We ran r2SCAN+rVV10 on BaPtAuSb2 [P21/m] and found that its permittivity at 633 nm (ε1) is 0.97 and its permittivity at 633 nm (ε2) is 11. When H1 K1 Rb2 Te1 [#123] (+1% strain applied along the [100] axis) is calculated with r2SCAN+D3(BJ)-ATM, the lowest optical phonon at the zone centre (negative if imaginary) is 42.98 cm⁻¹, the mean electronic relative permittivity is 3.588 and the long-wavelength refractive index (mean over directions) is 1.894.